According to DFT-r2SCAN, CaAlSbS (No. 160) has a unit-cell volume (hexagonal axes, 12 atoms) of 367.3 Å³.